Mg2Zr3Pd3 (P63/mcm)
functional: r2SCAN meta-GGA
G-modulus: 22.6 GPa
Young's modulus E: 63.5 GPa
Poisson's coefficient ν: 0.41
density: 7.07 g/cm3
K: 113 GPa
AU: 3.0

Pt7InB2 (C222)
functional: r2SCAN meta-GGA
G-modulus: 63.1 GPa
Young's modulus E: 174 GPa
Poisson's coefficient ν: 0.38
density: 17.3 g/cm3
K: 232 GPa